Simulation summary

| Formula | Symmetry | Case | Functional | Remark | Surface formation energy [J/m2] |
|---|---|---|---|---|---|
| tetragonal SnZn2Zr | P4/mmm | (001) facet | r2SCAN meta-GGA | - | 1.21 |
| trigonal Nd2Pr3N4 | P-3m1 | (0001) facet | r2SCAN meta-GGA | - | 0.79 |
| tetragonal In2CdSiAs4 | I-42m | (001) facet | r2SCAN+rVV10 | - | 0.89 |
| triclinic Pa2GeO6 | P-1 | (001) facet | r2SCAN meta-GGA | - | 0.09 |
| tetragonal Zr2N | P4_2/mnm | (111) facet | r2SCAN meta-GGA | - | 2.04 |
| tetragonal SeO2 (selenium(IV) oxide) | P4_2/mbc | (201) facet | r2SCAN meta-GGA | - | 0.24 |
| hexagonal AlCo3Nb2 | P6_3/mmc | (10-10) facet, thickness t = 4.2 Å | HSE06 hybrid DFT | doubtful: it includes the strain energy of another functional's geometry | 2.82 |
| Na2CdSiSe4 | I-4 | (100) surface, 10.0 Å film | DFT (PBEsol) | - | 0.26 |
| WOTe7Cl5 | Pcca | (010) surface | r2SCAN+rVV10 | perhaps lowered by a distortion | 0.26 |
| orthorhombic PdY2Si3 | Fmmm | (001) facet, outermost layer half a plane of Y, subsurface 2 Si | r2SCAN meta-GGA | - | 1.70 |
| hexagonal ZnMn3NbHf | P6_3mc | (11-21) facet | r2SCAN meta-GGA | - | 2.17 |
| orthorhombic InCuTi | Cmcm | (001) facet, outermost layer InCuTi, subsurface InCuTi | r2SCAN meta-GGA | - | 1.43 |